DFT results

Calculations on NaSc3(H2PO3)6(HPO3)2 (P-1) with r²SCAN yield an O 2p electron count per atom (filled states) of 5.0 and an occupied O 2p band centre relative to the VBM of -2.57 eV. Calculations on BaSiTeO6 (P-31c, no. 163) with r²SCAN yield an average on-site force constant of Ba of 96 N/m, an average on-site force constant of Si of 445 N/m, an average on-site force constant of Te of 804 N/m and an average on-site force constant of O of 270 N/m. Calculations on ZnCdO2 (Pna21, no. 33) with HSE06 with spin–orbit coupling yield a thermopower S (undoped, a direction, 900 K) of -685 μV/K, an undoped thermopower at 900 K with ∇T along b of -695 μV/K and an undoped c-axis Seebeck coefficient at 900 K of -732 μV/K. With r²SCAN, we obtain for Ga12NiDy4 (Im-3m, no. 229) an average Bader charge of Dy of 1.41 e, an average Bader charge of Ni of -0.47 e and an average Bader charge of Ga of -0.43 e. With HSE06 with spin–orbit coupling, we obtain for conduction electrons in SnAlAgTe4 (I-4, no. 82) a maximum power factor divided by relaxation time at 300 K with a Seebeck coefficient magnitude of at least 100 μV/K of 2.5 ×10¹⁰ W/(m K² s), a maximum power factor divided by relaxation time at 600 K with a Seebeck coefficient magnitude of at least 100 μV/K of 7.2 ×10¹⁰ W/(m K² s) and a maximum power factor divided by relaxation time at 900 K with a Seebeck coefficient magnitude of at least 100 μV/K of 22 ×10¹⁰ W/(m K² s). With r2SCAN+rVV10, we obtain for R-3m Bi3Se4(0001) on P63/mmc BN(0001) (remark: this method failed a lab check: work of separation) a work of separation per unit area of 0.28 J m⁻². With r²SCAN, we obtain for Al8Cu4Y (I4/mmm, no. 139) a u_rms of Y along c at 298 K of 0.071 angstrom, a square root of the mean-square displacement (MSD) of Y along an axis normal to c at 298 K of 0.068 angstrom, a u_rms of Cu along c at 298 K of 0.077 angstrom, a square root of the mean-square displacement (MSD) of Cu along an axis normal to c at 298 K of 0.086 angstrom, a u_rms of Al along c at 298 K of 0.086 angstrom and a square root of the mean-square displacement (MSD) of Al along an axis normal to c at 298 K of 0.077 angstrom. Calculations on TiNi7Sb2As2 (I4/mmm) with r²SCAN yield a width of the hyperbolic region of 0.00 eV and an average imaginary part of the interband relative permittivity (800–2500 nm) of 49. With HSE06, we obtain for Ga5Sb4P (I-4) a calculated bandgap energy of 1.06 eV. With r2SCAN shifted to the HSE06 gap, we obtain for Na4Y3BiS8 (R-3m) a photon energy at which the direct absorption coefficient reaches 1 μm⁻¹ of 3.65 eV, a calculated blueshift of the absorption onset from the bandgap of 0.49 eV, a photon energy at which the direct absorption coefficient reaches 10 μm⁻¹ of 3.95 eV, a direct optical absorption coefficient α at λ = 589 nm of 0.00 per μm and an ideal PCE at 0.5 μm absorber thickness (direct transitions only) of 0.7 %. With r²SCAN, we obtain for Ga4Ag4Mg (C2/m, no. 12) (remark: metallic, and in good metals electrons carry most of the heat) a volumetric mass density of 7.61 g/cc, a bulk modulus under hydrostatic loading of 67.0 GPa, a Debye temperature T_D of 168 K and a minimum lattice thermal conductivity κ_min of 0.49 W/(m·K). Calculations on the 119Sn Mössbauer spectrum of SnHfEuRaO6 (F-43m, no. 216) with r²SCAN yield a chemical isomer shift of tin relative to SnO2 or CaSnO3 of 0.03 mm/s and a Sn quadrupole splitting of 0.00 mm/s. Calculations on Ru5Ti4Zr (P4/mmm, no. 123) with r²SCAN yield a volume-specific absorption cross-section σ_abs/V of a small sphere in H₂O (400–700 nm) of 6.8 μm²/μm³ and a volume-specific absorption cross-section σ_abs/V of a small sphere in H₂O (700–1350 nm) of 3.2 μm²/μm³. Calculations on CdIrLiH6 (F-43m, no. 216) with r²SCAN yield a distance between the nearest iridium and hydrogen atoms of 1.66 angstrom, a distance between the nearest cadmium and hydrogen atoms of 2.40 angstrom and a distance between the nearest lithium and hydrogen atoms of 2.40 angstrom. Calculations on Ag2CsSbSe4 (I222, no. 23) with r2SCAN+rVV10 yield an EFG V_zz (Cs) of 2.43 ×10²¹ V/m², a (V_xx − V_yy)/V_zz at the Cs site of 0.20, an abs(C_Q) for Cs of 0.202 MHz, a Cs NQR frequency ν_NQR (highest line) of 0.043 MHz, an EFG V_zz (Ag) of -16.8 ×10²¹ V/m² and a (V_xx − V_yy)/V_zz at the Ag site of 0.02. With r2SCAN+U+rVV10, we obtain for Co8TeO10 (I-4m2, no. 119) a maximum local moment m_max of 2.48 Bohr magnetons, a magnetization of 0.00 T and an energy change from FM to the most stable non-FM ordering of -96 meV per magnetic atom.